Computed values

Task: estimate the RPBE result for the (01-12) facet of Mg2Ni3Si-type Sm2Rh3Ga.
Answer: adsorption energy of C by RPBE 1.60 eV